First-principles data

Calculations on O10Ru2Ta3 (space group No. 136) with r²SCAN yield a unit cell volume (Z = 2) of 339.0 Å³. With r²SCAN, we obtain for SrAu3Si (space group P4/nmm) a unit cell volume of 214.3 Å³, a number of atoms in the cell of 10 and a volume per atom of 21.43 Å³. Calculations on Hf2Zr3N5 (space group R-3m) with PBEsol yield a unit cell volume (hexagonal axes, 30 atoms) of 348.6 Å³. Calculations on Ba2InVO6 (space group Fm-3m) with SevenNet-l3i5 (machine-learned potential) yield a unit cell volume (40 atoms) of 558.6 Å³. Calculations on Ac2Cu2O5 (space group P42/mmc) with r²SCAN yield a unit cell volume (Z = 2) of 245.0 Å³. Calculations on Ag2Al2La (space group No. 139) with PET-OMat-S (machine-learned potential) yield a unit cell volume (10 atoms) of 217.3 Å³ and a volume per atom of 21.73 Å³. Calculations on selenium (space group No. 221) with SevenNet-l3i5 (machine-learned potential) yield a unit cell volume of 22.61 Å³, a number of atoms in the cell of 1 and a volume per atom of 22.61 Å³. With PET-OMat-S (machine-learned potential), we obtain for platinum a unit cell volume of 62.51 Å³ and a number of atoms in the cell of 4. With PBE+D3(BJ), we obtain for InS3Sb (space group No. 12) a unit cell volume (20 atoms) of 454.1 Å³. With rev-vdW-DF2, we obtain for MoTe4Ti (space group No. 187) a unit cell volume (6 atoms) of 156.4 Å³. Calculations on strontium thorate (space group No. 161) with r²SCAN yield a unit cell volume (hexagonal axes) of 520.5 Å³ and a number of formula units Z of 6. With r²SCAN, we obtain for Al5Pt3 (space group No. 12) a unit cell volume (Z = 2) of 239.7 Å³. With r²SCAN, we obtain for kagome FeSn (space group P6/mmm) a unit cell volume of 110.2 Å³ and a number of formula units Z of 3. With LDA, we obtain for BiS4SbSn (space group No. 160) a unit cell volume (hexagonal axes, Z = 3) of 492.3 Å³. With r²SCAN, we obtain for AlNiP (space group No. 216) a unit cell volume (Z = 4) of 160.2 Å³. Calculations on Ag2Bi2O3 (space group No. 139) with r2SCAN+rVV10 yield a unit cell volume of 253.4 Å³, a number of atoms in the cell of 14 and a volume per atom of 18.10 Å³.